## InLaS3 in Pnma, no. 62, at 300 K
DFT-r2SCAN results
cubic forces at classical thermal displacements percent of harmonic: 18
four phonon percent of heat carrying phonons scattering: 5
tunnelling percent of conductivity: 16

## H6K2O6Sn in R-3, no. 148
DFT-r2SCAN results
isochoric specific heat at 298 K: 0.731 J/(g K)

## AgAlAu6Zn2 in P4/mmm, no. 123
r2SCAN+rVV10 results
shear modulus: 27 GPa
Young's modulus: 76 GPa

## KMnO5Pa in C2/c, no. 15
r2SCAN+U results
mean spins with what they induce (Mn): 3 μB

## ScAl3 on InAlP2(110)
r2SCAN with HSE06 band edges results
remark: this method failed its lab check
electron barrier: 0.77 eV
hole barrier: 1.46 eV

## clinopyroxene ZnSiO3 in C2/c
DFT-r2SCAN results
shear modulus: 51.9 GPa
Young's modulus: 130 GPa
Poisson ratio: 0.25
density: 4.24 g/cm³
hydrostatic bulk modulus: 68.3 GPa
universal anisotropy index: 1.5
measured: bulk modulus = 75 GPa (clinopyroxene HT-C2/c); ZnSiO3 (ilmenite, R-3): density = 5.253 g/cm³ (X-ray density, powder X-ray diffraction)

## Ni3IrSi2 in Pmc21, 193Ir Mössbauer spectrum
DFT-r2SCAN results
isomer shift against Ir metal (Ir): -0.94 mm/s

## CPdTi2 in R-3m, no. 166
DFT-r2SCAN results
mean interband ε2 from 800 to 2500 nm: 38

## Al4O9Sr3 in P-1, no. 2, (010) face, O-terminated, with Al beneath, from the bulk band edges
DFT-HSE06 results
surface ionization energy: 7.38 eV

## ordered Na1.5Li1.5MnCO7P in P1, no. 1
DFT-HSE06 results
sizes of the largest moments within atomic spheres (Mn): 4.21 μB

## AgCl3Ge in R3c, no. 161
r2SCAN+rVV10 results
energy of formation: -0.81 eV per atom

## chalcopyrite AgAlSe2 in I-42d, no. 122, (102) face
r2SCAN+rVV10 results
surface energy: 0.59 J/m²